Computed values

- tetragonal Pt<sub>4</sub>Rh<sub>5</sub> in #139: DFT (r2SCAN) Fermi-level DOS including spin-orbit effects 1.56 per eV per atom, cohesive energy with SOC 5.23 eV per atom
- VPdAu6 in P4/mmm: DFT (r2SCAN) Fermi-level DOS including spin-orbit effects 0.61 per eV per atom
- cubic PtNiMg<sub>2</sub> in #225: DFT (r2SCAN) Fermi-level DOS including spin-orbit effects 0.34 per eV per atom, cohesive energy with SOC 3.79 eV per atom
- orthorhombic Bi<sub>2</sub>SnPt<sub>3</sub> in #63: DFT (r2SCAN) Fermi-level DOS including spin-orbit effects 0.41 per eV per atom
- Pd3AuTe8 in C2/m: r2SCAN+rVV10 Fermi-level DOS including spin-orbit effects 0.56 per eV per atom
- rhombohedral Y<sub>8</sub>GeAs<sub>3</sub>Te<sub>3</sub> in #166: r2SCAN+rVV10 Fermi-level DOS including spin-orbit effects 0.41 per eV per atom
- orthorhombic SnCu<sub>2</sub>Y<sub>2</sub> in #71: DFT (r2SCAN) Fermi-level DOS including spin-orbit effects 0.65 per eV per atom
- tetragonal Au<sub>8</sub>Pd<sub>4</sub>Sr in #139: DFT (r2SCAN) Fermi-level DOS including spin-orbit effects 0.36 per eV per atom
- monoclinic In<sub>2</sub>Au<sub>4</sub>Ca<sub>3</sub> in #12: DFT (r2SCAN) Fermi-level DOS including spin-orbit effects 0.51 per eV per atom
- tetragonal Au<sub>8</sub>Ta in #139: DFT (r2SCAN) Fermi-level DOS including spin-orbit effects 0.41 per eV per atom
- MgHfCo4 in F-43m: DFT (r2SCAN) Fermi-level DOS including spin-orbit effects 1.14 per eV per atom, cohesive energy with SOC 4.54 eV per atom
- NbMn4Pt in F-43m: DFT (r2SCAN) Fermi-level DOS including spin-orbit effects 0.85 per eV per atom, cohesive energy with SOC 4.20 eV per atom
- tetragonal Pt<sub>4</sub>PdCa<sub>2</sub>Sb<sub>3</sub> in #115: DFT (r2SCAN) Fermi-level DOS including spin-orbit effects 0.48 per eV per atom
- PdCuAu in I4mm: DFT (r2SCAN) Fermi-level DOS including spin-orbit effects 0.29 per eV per atom
- hexagonal Cu<sub>2</sub>Ta in #191: DFT (r2SCAN) Fermi-level DOS including spin-orbit effects 0.31 per eV per atom, cohesive energy with SOC 5.07 eV per atom
- orthorhombic AlGa<sub>2</sub>AuSr in #44: DFT (r2SCAN) Fermi-level DOS including spin-orbit effects 0.32 per eV per atom
- RhBiSb in P21/c: DFT (r2SCAN) Fermi-level DOS including spin-orbit effects 0.10 per eV per atom
- tetragonal MoW<sub>6</sub>V in #123: DFT (r2SCAN) Fermi-level DOS including spin-orbit effects 0.36 per eV per atom
- monoclinic MoIrO<sub>6</sub> in #14: DFT (r2SCAN) Fermi-level DOS including spin-orbit effects 0.21 per eV per atom
- trigonal Al<sub>2</sub>AgNi<sub>3</sub>Hf<sub>2</sub> in #156: DFT (r2SCAN) Fermi-level DOS including spin-orbit effects 0.26 per eV per atom
- monoclinic Ta<sub>4</sub>Co<sub>2</sub>Se<sub>13</sub> in #12: r2SCAN+rVV10 Fermi-level DOS including spin-orbit effects 0.08 per eV per atom
- MnPt12Al3 in P4/mmm: DFT (r2SCAN) Fermi-level DOS including spin-orbit effects 0.73 per eV per atom, cohesive energy with SOC 5.37 eV per atom
- monoclinic SnAuTlTe<sub>2</sub> in #13: r2SCAN+rVV10 Fermi-level DOS including spin-orbit effects 0.07 per eV per atom
- V4AuSnC2 in P-6m2: DFT (r2SCAN) Fermi-level DOS including spin-orbit effects 0.57 per eV per atom
- Sr2AuZn7 in P-4m2: DFT (r2SCAN) Fermi-level DOS including spin-orbit effects 0.52 per eV per atom
- tetragonal Sn<sub>2</sub>AgPdBa in #129: DFT (r2SCAN) Fermi-level DOS including spin-orbit effects 0.48 per eV per atom
- LaAgAu2Ga2 in P-3m1: DFT (r2SCAN) Fermi-level DOS including spin-orbit effects 0.50 per eV per atom
- hexagonal Bi<sub>7</sub>Sn<sub>2</sub>In<sub>12</sub> in #174: r2SCAN+rVV10 Fermi-level DOS including spin-orbit effects 0.41 per eV per atom
- tetragonal Au<sub>3</sub>CuLa<sub>2</sub>Si<sub>4</sub> in #115: DFT (r2SCAN) Fermi-level DOS including spin-orbit effects 0.35 per eV per atom
- hexagonal InAuNb<sub>4</sub>C<sub>2</sub> in #187: DFT (r2SCAN) Fermi-level DOS including spin-orbit effects 0.39 per eV per atom
- tetragonal AlPt<sub>5</sub>Y in #123: DFT (r2SCAN) Fermi-level DOS including spin-orbit effects 0.56 per eV per atom, cohesive energy with SOC 5.65 eV per atom
- orthorhombic AgTa<sub>3</sub> in #65: DFT (r2SCAN) Fermi-level DOS including spin-orbit effects 0.77 per eV per atom